* ScSbSe (P4/nmm): r2SCAN+rVV10 total magnetic moment 0.00 μB/formula unit
* V2O3(SO4)2 (P21/c): DFT (r2SCAN) net magnetic moment 0.00 μB per formula unit
* CrNb14O15 (Pmmm): DFT (r2SCAN) net magnetic moment 0.00 μB per formula unit
* HfTiH6 (Pmna): DFT (r2SCAN) net magnetic moment 0.00 μB per formula unit